Mg6PdPt5 [Cmmm, no. 65] | DFT (r2SCAN) | imaginary part of the interband dielectric function at 3 eV: 9.2 | imaginary part of the interband dielectric function at 5 eV: 4.6